DFT results

RbMnSnBr5 (rubidium manganese tin bromide) in C2/c, monoclinic by r2SCAN+U+rVV10 shifted to the HSE06 gap => refractive index (589 nm, nearly ⊥ bc plane) 2.01, index of refraction for b-polarized light (589 nm) 2.02, refractive index (589 nm, 5° from c) 2.08
TaRhGe (tantalum rhodium germanide) in Pnma, orthorhombic by r2SCAN => unscreened intraband plasma energy 1.56 eV, lowest principal unscreened plasma frequency 1.39 eV, lowest plasmon frequency 22.20 eV, solar absorptivity of the opaque material 44 %, light transmittance τv of a 10 nm layer 18 %, spectral extent of optical hyperbolicity 0.00 eV